KBa5Hf5NbO18 [Pmmm, #47] by DFT-r2SCAN => magnetic moment 0.00 μB per formula unit
CdInSbTe [Pmn2_1, #31] by r2SCAN+rVV10 => magnetic moment 0.00 μB per formula unit
BaHgSe2 [Pbcm, #57] by r2SCAN+rVV10 => magnetic moment 0.00 μB per formula unit
Ba2Mg6Sn3 [P-62m, #189] by DFT-r2SCAN => magnetic moment 0.00 μB per formula unit
Na3TlBi2 [I41/amd] by DFT-r2SCAN => magnetic moment 0.00 μB per formula unit
BaCaFeN2 [C2/m, #12] by DFT-r2SCAN => magnetic moment 0.00 μB per formula unit
TiPt2SeTe5 [P3m1, #156] by DFT-PBE => magnetic moment 0.43 μB per formula unit
PtBe2 [Fm-3m] by DFT-r2SCAN => magnetic moment 0.00 μB per formula unit
Pd23CuSb12Te12 [R3, #146] by DFT-r2SCAN => magnetic moment 0.00 μB per formula unit
Ta2Nb3O12 [Pbcn] by DFT-r2SCAN (remark: the magnetic order is undecided) => magnetic moment 0.76 μB per formula unit
Mn2AlB2 MAB phase by PBEsol+SOC (remark: other calculations of this phase find no net moment) => magnetic moment 0.78 μB per formula unit
MnMoO4 [C2/c, #15] by DFT (LDA) (remark: not the ground state) => magnetic moment 5.00 μB per formula unit
HfNb3 [Immm] by DFT-r2SCAN => magnetic moment 0.00 μB per formula unit
GdAuS2 [R-3m, #166] by r2SCAN+rVV10 => magnetic moment 0.00 μB per formula unit
Mn5O8 [C2/m] by DFT-r2SCAN => magnetic moment 0.00 μB per formula unit
Fe2In [P-3m1] by DFT-HSE06 (remark: another spin order may be lower) => magnetic moment 5.4 μB per formula unit